{"compound": "ScInS2", "space_group": "R-3m", "method": "DFT-r2SCAN", "size of the In NMR quadrupolar coupling C_Q [MHz]": 57.2, "max. NQR freq. (In) [MHz]": 9.53, "V_zz at the S nucleus [×10²¹ V/m²]": 1.49, "S quadrupolar asymmetry parameter η_Q": 0.00, "size of the S NMR quadrupolar coupling C_Q [MHz]": 2.50, "max. NQR freq. (S) [MHz]": 1.25}
{"compound": "TaVCoPt", "space_group": "Pmmm", "method": "DFT-r2SCAN", "Pt 5d PDOS per atom integrated over occupied states": 8.8, "occupied Pt 5d band centre relative to E_F [eV]": -4.60}
{"compound": "TiCoNiPt", "space_group": "Pmmm", "method": "DFT-r2SCAN", "N_3d(E_F) of Ti in states/(eV·Ti atom)": 0.14, "N_3d(E_F) of Co in states/(eV·Co atom)": 0.54, "N_3d(E_F) of Ni in states/(eV·Ni atom)": 0.26, "N_5d(E_F) of Pt in states/(eV·Pt atom)": 0.13}
{"compound": "Ba4TeSe2S", "space_group": "Imma", "system": "(001) surface, ending in Ba2SeS over Ba2TeSe and, on the other side, ending in Ba2TeSe over Ba2SeS", "method": "r2SCAN+rVV10", "average surface energy [J m-2]": 0.41, "E − E_VBM of occupied surface states [eV]": 0.29, "mean tensile surface stress averaged over in-plane directions [N/m]": 0.6}
{"compound": "ScZrNi4In2", "space_group": "P-6m2", "method": "DFT-r2SCAN", "resistivity × MFP, worst axis [×10⁻¹⁶ Ω m²]": 14.0}
{"compound": "Cd5HgZn2Te8", "space_group": "P3m1", "method": "PET-OMAD-S (machine-learned potential)", "lowest zone-center optical phonon frequency (negative if imaginary) [1/cm]": 14.06, "average κ_L at 300 K [W/mK]": 1.591, "phonon thermal conductivity κ_ph in the plane normal to c at 300 K [W/mK]": 1.813, "c-axis lattice thermal conductivity at 300 K [W/mK]": 1.148, "lattice thermal conductivity (κ_xx + κ_yy + κ_zz)/3 at 300 K with one isotope per element [W/mK]": 1.608}
{"compound": "MnIrPtAl", "space_group": "F-43m", "method": "DFT-PBEsol", "remark": "doubtful: the cell is unstable against strain in DFT", "elastic stiffness c11 [GPa]": 136.1, "elastic stiffness c12 [GPa]": 269.3, "elastic stiffness c44 [GPa]": 126.0}
{"compound": "Cs2CdNiF6", "space_group": "Fm-3m", "method": "r2SCAN+U", "mean Bader atomic volume of cesium [Å3]": 28.9, "mean Bader atomic volume of cadmium [Å3]": 14.0, "mean Bader atomic volume of nickel [Å3]": 9.0, "mean Bader atomic volume of fluorine [Å3]": 13.4}
{"compound": "Ba4SbBr5", "space_group": "C2/m", "method": "DFT-PBEsol", "calculated energy band gap [eV]": 1.63}
{"compound": "K2MgHfSe4", "space_group": "P2/m", "method": "r2SCAN+rVV10", "conduction-band effective mass [m_0]": 0.54}
{"compound": "Cs6Cd6Te11", "space_group": "Pbam", "method": "r2SCAN+rVV10", "magnetization M [Bohr magnetons per atom]": 0.00}
{"compound": "Ag3BiTe4", "space_group": "I-42m", "method": "r2SCAN+rVV10", "G [GPa]": 8, "Young's modulus of elasticity [GPa]": 23}